Simulation summary

According to PBE, barium titanate in P63/mmc has a cell volume (Z = 2) of 150.4 Å³.

According to PBEsol, CuHfF6 in R-3 has a cell volume (hexagonal axes, Z = 3) of 366.0 Å³.

According to r²SCAN, Dy13Tl2 in P-1 has a cell volume of 459.3 Å³, a number of formula units Z of 1 and a volume per atom of 30.62 Å³.

According to EAM (force field), Pd2Cu4Ag in Cm has a cell volume (14 atoms) of 191.2 Å³.

At the r²SCAN+rVV10 level, Pb2SnF6 in P21/m shows a cell volume of 294.3 Å³ and a number of formula units Z of 2.

At the r²SCAN level, SrMg4Zn in Pmma shows a cell volume of 306.1 Å³, a number of formula units Z of 2 and a volume per atom of 25.51 Å³.

At the HSE06 level, Ba6Se3TeS2 in C2/m shows a cell volume (24 atoms) of 875.7 Å³.

At the PET-OMat-S (machine-learned potential) level, SiWO5 in Amm2 shows a cell volume of 167.5 Å³, a number of atoms in the cell of 14 and a volume per atom of 11.97 Å³.

At the PBE level, platinum in Fm-3m shows a cell volume (4 atoms) of 62.57 Å³ and a volume per atom of 15.64 Å³.

According to PBEsol, Cd5S2Te3 in Imm2 has a cell volume (20 atoms) of 599.6 Å³.

According to r²SCAN, SrPd4B in Pnma has a cell volume (Z = 4) of 400.8 Å³.

According to HSE06+D3(BJ), 3R-niobium diselenide has a cell volume (hexagonal axes) of 181.7 Å³ and a number of formula units Z of 3.

At the GFN1-xTB (tight binding) level, AuCu5Cl6 in P3m1 shows a cell volume of 261.2 Å³ and a number of formula units Z of 1.

At the rVV10 level, FrRb2Ag3Bi2 in R-3m shows a cell volume (hexagonal axes) of 876.4 Å³ and a number of formula units Z of 3.

According to r²SCAN, KLiS in P213 has a cell volume of 284.2 Å³ and a number of formula units Z of 4.

At the MACE-MPA-0 (machine-learned potential) level, ScRu2Ga2 in P4/mbm shows a cell volume (Z = 2) of 154.7 Å³ and a volume per atom of 15.47 Å³.

At the HSE06 level, t-lanthanum niobate shows a cell volume of 337.8 Å³, a number of formula units Z of 4 and a volume per atom of 14.07 Å³.

At the PBEsol level, RhIrAl2 in P4/mmm shows a cell volume of 53.02 Å³ and a number of formula units Z of 1.

At the PBE level, CaTaB4 in P6/mmm shows a cell volume of 62.52 Å³ and a number of atoms in the cell of 6.

According to PET-OMAD-S (machine-learned potential), Au3In in I4/mmm has a cell volume (8 atoms) of 143.1 Å³.

According to r²SCAN+rVV10, TmAgTe2 in P3m1 has a cell volume (4 atoms) of 122.3 Å³.

At the PET-OMAD-S (machine-learned potential) level, Pd3Al in I4/mmm shows a cell volume of 114.4 Å³ and a number of formula units Z of 2.

At the PET-MAD-S 1.6 (machine-learned potential) level, ZrAgGa in P-62m shows a cell volume of 166.9 Å³ and a number of formula units Z of 3.

At the MACE-MPA-0+D3(BJ) (machine-learned potential) level, CaMgO4 in P21/c shows a cell volume (12 atoms) of 135.5 Å³ and a volume per atom of 11.29 Å³.